Computed values

BeS [P63mc] (at 300 K) was studied in r²SCAN, where its lattice heat conductivity equals 110 W m-1 K-1, its lattice thermal conductivity κ_pure of isotopically pure material equals 110 W m-1 K-1, its lattice thermal conductivity at a crystallite size of 100 nm equals 41 W m-1 K-1, its lattice thermal diffusivity (D_lat) equals 51 mm²/s, its C_V per unit volume equals 2.08 MJ/(m³ K) and its heat-capacity-weighted anharmonic phonon linewidth as a percentage of frequency equals 0.32.
Within r²SCAN, TaCrB3 [Cmcm] is found to have a mean Bader basin volume V_Bader of Ta of 11.0 Å^3, a mean Bader basin volume V_Bader of Cr of 9.3 Å^3 and a mean Bader basin volume V_Bader of B of 8.2 Å^3.
Within r²SCAN, ordered Mg0.5Zn0.5TiO3 [R3] (remark: signs depend on the cell's orientation) is found to have a frequency-doubling coefficient d11 of 2.39 pm/V, a frequency-doubling coefficient d33 of 1.80 pm/V, a frequency-doubling coefficient d22 of -1.51 pm/V and a frequency-doubling coefficient d31 of 0.82 pm/V.
Within r2SCAN + spin-orbit coupling, holes in Ag3In(PO4)2 [C2/m] is found to have a Seebeck coefficient α for a doping density of 1e+18/cm³ at 600 K of 773 μV K⁻¹, a Seebeck coefficient α for a doping density of 1e+19/cm³ at 600 K of 575 μV K⁻¹, a Seebeck coefficient α for a doping density of 1e+20/cm³ at 600 K of 376 μV K⁻¹ and a Seebeck coefficient α for a doping density of 1e+21/cm³ at 600 K of 178 μV K⁻¹.
Within HSE06, ordered Sn0.5Si2.5N4 [Pm] ([010], [001] shear strain component = +2.25%) is found to have an onset of the high-absorption region (α ≥ 10/μm) of 5.894 eV, a power reflection coefficient at 589 nm of 10.97 %, a real refractive index (589 nm) of 1.990, an extinction coefficient at 589 nm of 0.000, a real refractive index (193 nm) of 2.427 and an extinction coefficient at 193 nm of 0.248.
Within PBEsol, Ti5Cr3C2N2 [C2] (with the lattice vectors of Ti5Mo3C2N2) is found to have a density of states within about 0.4 eV of the Fermi energy of 0.802 states/eV per atom, a near-E_F spin polarization of 5.04 % and a largest atomic spin magnetic moment of 1.066 μB.
Within GFN1-xTB (tight binding), ordered Si0.5Ge0.5 [P3m1] is found to have a lowest zone-center optical phonon frequency (negative if imaginary) of 51.14 cm^-1.
Within PET-MAD-S 1.6+D3(BJ) (machine-learned potential), a 2D form of InGa2Te2Se [Cm] (2L) is found to have a cleaving energy of 0.28 J/m^2.
Within r2SCAN+rVV10, GePO3F [P2_1/c] (calculated at 300 K) is found to have a cubic anharmonic force as a percentage of the harmonic force at classical thermal displacements of 14, a four-phonon percentage of the total scattering rate of heat-carrying phonons of 26 and a tunnelling contribution as a percentage of thermal conductivity of 13.
DyMn2Si2 [I4/mmm] was studied in r²SCAN, where its dysprosium 5d density of states at the Fermi energy per eV per dysprosium atom equals 0.31, its manganese 3d density of states at the Fermi energy per eV per manganese atom equals 0.59 and its silicon 3p density of states at the Fermi energy per eV per silicon atom equals 0.10.
an ordered ZnSnAs1.5P0.5(10-1) slab [C2] was studied in r2SCAN+rVV10, where its surface formation energy equals 0.94 J/m^2.
Co2Pt2Ni3Al7 [P4/mmm] (-1% biaxial strain parallel to (001)) was studied in PBEsol, where its density of states within about 0.4 eV of the Fermi energy equals 0.434 states/eV per atom, its strain-induced change in total energy equals 0.587 meV/atom and its mean in-plane normal stress in the tension-positive convention equals -1.186 GPa.
Within r²SCAN, perovskite NaOsO3 is found to have an electron DOS mass m_de of 1.7 m_e, an effective conduction band density of states (300 K) of 5.4e+19 per cm³, an energy separation to the next conduction band of the same spin of 0.00 eV, a m_h of 2.5 m_e, a hole density-of-states effective mass of 6.1 m_e and an effective density of states in the valence band at 300 K of 3.8e+20 per cm³.
a TaNiPd2(111) slab [I4/mmm] (spin-restricted) was studied in r²SCAN, where its surface formation energy equals 2.37 J/m^2.
Electrons in Ti2Sn [P63/mmc] was studied in r2SCAN + spin-orbit coupling (remark: The undoped crystal's own electrons and holes change the coefficient by 10 μV/K or more up to 10²¹ per cm³ at 300 K, up to 10²¹ at 600 K and up to 10²¹ at 900 K, and the second set's often at heavier doping and lower temperature too. Those values, of which some even have their sign reversed, hang on the overlap, and on giving electrons and holes the same relaxation time. HSE06 gives these bands no gap), where its Seebeck coefficient α for a doping density of 1e+18/cm³ at 600 K equals 8 μV K⁻¹, its Seebeck coefficient α for a doping density of 1e+19/cm³ at 600 K equals 7 μV K⁻¹, its Seebeck coefficient α for a doping density of 1e+20/cm³ at 600 K equals 2 μV K⁻¹ and its Seebeck coefficient α for a doping density of 1e+21/cm³ at 600 K equals -45 μV K⁻¹.
Within r²SCAN, ScSeS [C2/m] (calculated at 300 K) is found to have an a-axis lattice thermal conductivity of 2.3 W m-1 K-1, a lattice thermal conductivity along [010] of 8.4 W m-1 K-1 and a LTC along the c-axis of 9.2 W m-1 K-1.